crystal	space group	case	theory	result
Ag-Cu compound AgCu7	I4/mmm	-	MACE-MPA-0 (machine-learned potential)	Voigt–Reuss–Hill shear modulus 43.78 GPa; Young's modulus (Voigt–Reuss–Hill average) 117.5 GPa; c11 155.5 GPa; c12 107.9 GPa; c13 110.0 GPa; c33 148.1 GPa
Y2NiP	Amm2	-	DFT-r2SCAN	C_abs/V of a small sphere in water (400–700 nm) 19 μm²/μm³; C_abs/V of a small sphere in water (700–1350 nm) 6.1 μm²/μm³
magnesium gallium telluride MgGa2Te4	P-42m	300 K	r²SCAN+rVV10	κ_L,a 6.8 W m⁻¹ K⁻¹; b-direction phonon thermal conductivity k_ph 6.8 W m⁻¹ K⁻¹; lattice part of the thermal conductivity along c 3.4 W m⁻¹ K⁻¹
cesium thallium iodide Cs4TlI5	I4	-	DFT-r2SCAN	cell volume per atom 56.1 Å³ per atom